Calculated properties

formula, symmetry, method, remark, result
Nb2WMoC4, Cm, rev-vdW-DF2, -, volume of the unit cell 176.2 Å³; number of formula units Z 2
face-centered cubic Au, -, DFT (PBE), -, volume of the unit cell 71.74 Å³; number of atoms in the cell 4; volume per atom 17.93 Å³
MnCo2Pd3Ni6, "Pm, #6", PET-OMat-S (machine-learned potential), -, volume of the unit cell (12 atoms) 147.2 Å³
HgZn2Cl6, P1, r²SCAN+rVV10, -, volume of the unit cell (Z = 1) 237.0 Å³
Ag2S3, "R-3m, #166", optPBE-vdW, -, volume of the unit cell (hexagonal axes) 278.9 Å³; number of formula units Z 3
MgZn7O8, P3m1, DFT (PBEsol), -, volume of the unit cell (16 atoms) 189.7 Å³
Cs2PtCl4, "P4/mmm, #123", DFT (PBEsol), -, volume of the unit cell (Z = 1) 248.8 Å³
Al2AsBi, "I-42d, #122", DFT (PBEsol), -, volume of the unit cell 432.5 Å³; number of atoms in the cell 16
CaPd5Ge3, "Cmcm, #63", r2SCAN meta-GGA, -, volume of the unit cell (Z = 4) 648.0 Å³
Y2SiSe, "P4/mmm, #123", DFT (PBEsol), -, volume of the unit cell 93.89 Å³; number of formula units Z 1
MgGeP2, "I-42d, #122", r2SCAN meta-GGA, -, volume of the unit cell 351.8 Å³; number of atoms in the cell 16
TaW2CN2, Amm2, MACE-MPA-0 (machine-learned potential), -, volume of the unit cell 123.6 Å³; number of atoms in the cell 12
HfTiNi2W2, "Imm2, #44", HSE12s, -, volume of the unit cell 183.8 Å³; number of atoms in the cell 12
A15 Mo3Al, "Pm-3n, #223", DFT-LDA, -, volume of the unit cell (8 atoms) 116.5 Å³; volume per atom 14.57 Å³
ThSi2, I41/amd, r2SCAN meta-GGA, -, volume of the unit cell 246.4 Å³; number of atoms in the cell 12
Ag2CuSbSe4, "Amm2, #38", DFT (PBEsol), -, volume of the unit cell (16 atoms) 371.1 Å³
Ca2Cu3O4Cl2, "I4/mmm, #139", r²SCAN+U, -, volume of the unit cell (22 atoms) 348.5 Å³; volume per atom 15.84 Å³
Rb3FeO4, I-42m, r²SCAN+U, -, volume of the unit cell (Z = 2) 338.7 Å³
Li2BeH4, Fd-3m, r2SCAN meta-GGA, -, volume of the unit cell (56 atoms) 412.2 Å³
HfTi7N4, "Imm2, #44", DFT (PBEsol), -, volume of the unit cell 298.4 Å³; number of formula units Z 2
β-SeCl4, -, HSE06 hybrid DFT, it relaxed far from the starting structure, volume of the unit cell (80 atoms) 2881 Å³
SrMnB2O5, "Pbca, #61", r²SCAN+U, -, volume of the unit cell 823.7 Å³; number of atoms in the cell 72
LaBrI2, P21/m, DFT (PBEsol), -, volume of the unit cell 280.3 Å³; number of atoms in the cell 8
Y2Pt6Si, "R-3m, #166", DFT (PBEsol), -, "volume of the unit cell (hexagonal axes, 27 atoms) 466.2 Å³"